DFT-PBEsol gives TaNbC2 (R-3m, rhombohedral) a unit cell volume (hexagonal axes, 24 atoms) of 263.6 Å³ and a volume per atom of 10.99 Å³.
vdW-DF2 predicts that ZrPdP (P-62m, hexagonal) has a unit cell volume (Z = 3) of 158.3 Å³.
PET-OMat-S (machine-learned potential) predicts that Ti6CoZn (I4/mmm, tetragonal) has a volume of the unit cell of 252.0 Å³ and a number of formula units Z of 2.
DFT-r2SCAN predicts that InTa3O9 (P2_1/m, monoclinic) has a conventional cell volume of 313.6 Å³ and a number of atoms in the cell of 26.
DFT-r2SCAN gives zirconium(IV) nitride (Fd-3m, cubic) a unit cell volume (Z = 8) of 763.1 Å³ and a volume per atom of 13.63 Å³.
EAM (force field) predicts that silver has a conventional cell volume (4 atoms) of 68.41 Å³.
rVV10 predicts that NbMoS3Se (Pm) has a unit cell volume of 118.7 Å³ and a number of formula units Z of 1.
r2SCAN+D3(BJ) gives Ga2SeS (P63mc) a volume of the conventional unit cell of 183.8 Å³ and a number of formula units Z of 2.
DFT-r2SCAN gives Ca2Sc3Ge4 (Pnma, orthorhombic) a cell volume V of 780.8 Å³ and a number of formula units Z of 4.
r2SCAN+U predicts that Sm2V2O7 (Fd-3m) has a cell volume (88 atoms) of 1044 Å³.
DFT-r2SCAN predicts that Y2MnZnC (P4/mmm, tetragonal) has a conventional cell volume (5 atoms) of 95.60 Å³.
DFT-PBEsol predicts that silver cadmium iodide (I-42m, tetragonal) has a unit cell volume of 505.6 Å³ and a number of atoms in the cell of 14.
optB88-vdW gives ferberite (iron tungstate) a volume of the conventional unit cell of 133.2 Å³, a number of formula units Z of 2 and a volume per atom of 11.10 Å³.
DFT-r2SCAN gives HoCo2In (Pmma, orthorhombic) a conventional cell volume of 142.7 Å³ and a number of formula units Z of 2.
DFT-r2SCAN gives MgAl2Se4 spinel a cell volume of 1249 Å³ and a number of atoms in the cell of 56.
r2SCAN+rVV10 gives Ba3OsN3 (P6_3/m, hexagonal) a unit cell volume of 320.6 Å³, a number of atoms in the cell of 14 and a volume per atom of 22.90 Å³.
DFT-r2SCAN gives ThSiC2 (I-42d, tetragonal) a cell volume of 224.2 Å³ and a number of formula units Z of 4.
PET-OMat-S (machine-learned potential) gives IrCuAl4 (Cmmm) a conventional cell volume of 202.1 Å³ and a number of formula units Z of 2.
rVV10 predicts that C8H9N3O2S2 (P-1, triclinic) has a volume of the conventional unit cell (Z = 2) of 481.7 Å³.
DFT-r2SCAN gives Li4Fe4CoAs5 (P4/n, tetragonal) a unit cell volume of 459.5 Å³ and a number of formula units Z of 2.
DFT-r2SCAN gives BiTh2N2 (I4/mmm) a conventional cell volume of 234.2 Å³ and a number of formula units Z of 2.
PET-MAD-S 1.6 (machine-learned potential) gives MgIn2Ga2 (P4/mbm, tetragonal) a unit-cell volume (Z = 2) of 220.2 Å³ and a volume per atom of 22.02 Å³.
DFT-PBEsol gives WMoSe6 (P3m1, trigonal) a unit cell volume of 707.4 Å³ and a number of formula units Z of 3.
DFT-PBEsol predicts that indium antimonide has a cell volume (Z = 4) of 277.6 Å³ and a volume per atom of 34.70 Å³.